Simulation summary

We ran r2SCAN with HSE06 band edges on nitrogen replacing oxygen in dicalcium stannate (Ca<sub>2</sub>SnO<sub>4</sub>) (Pbam) (site 4g at 0.23 0.05 0, in the growth that favours it most) and found that its ΔE<sub>f</sub>(q = 0) with the Fermi energy at the VBM is 2.94 eV and its ΔE<sub>f</sub>(q = -1) with the Fermi energy at the VBM is 5.46 eV.